According to DFT-PBEsol, Cu7Si2 (copper silicide) in P-3m1 has a cell volume (9 atoms) of 104.4 Å³.
At the PET-OMat-S (machine-learned potential) level, the Y-Co-Ga compound Y2CoGa2 in C2/m shows a unit cell volume (Z = 4) of 410.4 Å³.
At the PET-OMAD-S (machine-learned potential) level, LaPd2Ge2 (lanthanum palladium germanide) in I4/mmm shows a volume of the unit cell of 188.9 Å³ and a number of atoms in the cell of 10.
According to DFT-r2SCAN, YAl3Ge3 (yttrium aluminum germanide) in R-3 has a volume of the conventional unit cell (hexagonal axes, 42 atoms) of 919.4 Å³.
At the LAK level, GaBP2 in R3m shows a unit-cell volume (hexagonal axes, 12 atoms) of 195.6 Å³.
According to DFT-r2SCAN, Rb6K2Na3InAl4F24 in R3m has a volume of the unit cell (hexagonal axes, Z = 3) of 1756 Å³ and a volume per atom of 14.63 Å³.
At the r2SCAN+rVV10 level, PbP (lead phosphide) in P-3m1 shows a cell volume of 96.01 Å³ and a number of formula units Z of 2.
According to r2SCAN+D4, Ta5SeS2 in P4/nmm has a conventional cell volume of 288.8 Å³ and a number of atoms in the cell of 16.
According to DFT-PBEsol, the Ni-Au-In-Bi compound NiAu3InBi in P3m1 (remark: doubtful: it relaxed to a cell whose proportions differ from the given one's by over 8%) has a unit cell volume (Z = 1) of 115.7 Å³.
According to DFT (LDA), the La-Pt-Zn compound LaPt2Zn3 in P6/mmm has a conventional cell volume (Z = 1) of 102.9 Å³.
According to rev-vdW-DF2, Ru2Ga3 in I4/mmm has a unit cell volume (Z = 2) of 139.7 Å³.
According to DFT-r2SCAN, the Sr-In compound SrIn4 in C2/m has a unit-cell volume of 291.8 Å³, a number of atoms in the cell of 10 and a volume per atom of 29.18 Å³.
At the DFT-r2SCAN level, Ta2VC2 (tantalum vanadium carbide) in R-3m shows a unit cell volume (hexagonal axes) of 178.1 Å³ and a number of atoms in the cell of 15.
At the N12 level, In2Ga2AsP3 in Pmm2 shows a volume of the unit cell (8 atoms) of 183.7 Å³.
According to r2SCAN+rVV10, Er4Sb3Se in R-3m has a unit cell volume (hexagonal axes) of 647.5 Å³ and a number of atoms in the cell of 24.
According to HSEsol, GaTaO4 (gallium tantalum oxide) in I4_1md has a unit cell volume of 254.9 Å³, a number of atoms in the cell of 24 and a volume per atom of 10.62 Å³.
According to DFT-PBEsol, Cd2HgSe2Te in Imm2 has a volume of the conventional unit cell (12 atoms) of 362.9 Å³ and a volume per atom of 30.24 Å³.
At the OFR2 level, the Zn-Ga-Sn compound Zn5GaSn in P4/mmm shows a conventional cell volume of 121.3 Å³ and a number of formula units Z of 1.
According to PET-OMat-S (machine-learned potential), cubic Laves phase CaPd2 has a unit cell volume of 463.7 Å³, a number of formula units Z of 8 and a volume per atom of 19.32 Å³.
At the DFT-r2SCAN level, Fe2SbO6 in P-42_1m shows a unit cell volume of 191.9 Å³, a number of formula units Z of 2 and a volume per atom of 10.66 Å³.
According to DFT-PBEsol, the Ti-Pt-Al compound Ti2PtAl5 in P2 has a volume of the unit cell (8 atoms) of 124.2 Å³ and a volume per atom of 15.52 Å³.
According to rev-vdW-DF2, V2MoSe6 (vanadium molybdenum selenide) in P-6m2 has a unit-cell volume of 186.9 Å³ and a number of atoms in the cell of 9.
According to DFT-r2SCAN, HfFe6Ga6 in Immm has a unit cell volume of 359.6 Å³ and a number of atoms in the cell of 26.
According to r2SCAN+D3(BJ)-ATM, Sr2GeO4 in Fddd has a unit cell volume (Z = 8) of 890.1 Å³.